tetragonal NaCaP (#129) was studied in DFT (r2SCAN), where its relative energy of the MgAgAs-type (half-Heusler) polymorph equals -37 meV atom⁻¹.

Sc4HfCo5 (P4/mmm) was studied in DFT (r2SCAN), where its C11 equals 216 GPa, its C12 equals 61.7 GPa, its C13 equals 58.1 GPa, its C33 equals 208 GPa, its C44 equals 64.9 GPa and its C66 equals 66.6 GPa.

Ca on Ag's site in CaLaAgTe3 (P21/m) was studied in r²SCAN+rVV10 with HSE06 band edges, where its (1+/0) CTL above the VBM equals 1.23 eV and its donor ionization energy (1+/0) equals 0.02 eV.

monoclinic Ba3Sc2Bi4 (#12) ((100) in-plane biaxial strain of +1.5%, no out-of-plane cell relaxation) was studied in WC, where its m_h* (harmonic average over directions) equals 0.497 m_e.

Within DFT (r2SCAN), monoclinic Sr8Mn3N9 (#14) is found to have an average partial charge on strontium by Bader partitioning of 1.45 e, an average partial charge on manganese by Bader partitioning of 0.89 e and an average partial charge on nitrogen by Bader partitioning of -1.59 e.

C12H17NO3 (P-1) was studied in hybrid DFT (HSE06), where its calculated lowest direct bandgap equals 6.11 eV and its calculated band gap including spin-orbit coupling equals 6.11 eV.

tetragonal LaPdCuAl2 (#129) was studied in DFT (r2SCAN), where its magnitude of e²qQ/h at the Pd site equals 14.1 MHz, its highest Pd NQR frequency equals 4.23 MHz, its copper electric field gradient (V_zz) equals 0.76 ×10²¹ V/m², its Cu-site field-gradient asymmetry parameter equals 0.00, its magnitude of e²qQ/h at the Cu site equals 4.05 MHz and its highest Cu NQR frequency equals 2.03 MHz.

PtAg4Au (C2/m) was studied in DFT (r2SCAN), where its D(E_F) with spin-orbit interaction equals 0.27 per eV per atom.

Within DFT (r2SCAN), monoclinic Mg2Pd2Ga (#15) is found to have a CIELAB lightness L* of 85, a CIE a* of 0.00, a CIELAB yellow-blue coordinate b* of 6 and a metric chroma C*_ab of 6.

Within HISS, Na3P (Pm-3m) is found to have an elastic stiffness c44 of 2.75 GPa, an isotropic Poisson ratio (VRH) of 0.291, an aggregate compressional wave velocity V_P of 4.893 km/s, a transverse acoustic velocity v_T in polycrystalline form of 2.656 km/s and a Debye temperature from elastic constants of 255.6 K.

Conduction electrons in monoclinic CaAlSiN3 (#4) was studied in HSE06 + spin-orbit coupling, where its thermopower at 600 K for a doping level of 1e+18 cm⁻³ equals -601 μV/K, its thermopower at 600 K for a doping level of 1e+19 cm⁻³ equals -403 μV/K, its thermopower at 600 K for a doping level of 1e+20 cm⁻³ equals -211 μV/K and its thermopower at 600 K for a doping level of 1e+21 cm⁻³ equals -74 μV/K.

Within DFT (r2SCAN), a neutral Cu interstitial in LaY2Cu2Al7 (C2/m) (36-atom cell, from the pure elements) is found to have an E_f of 2.33 eV.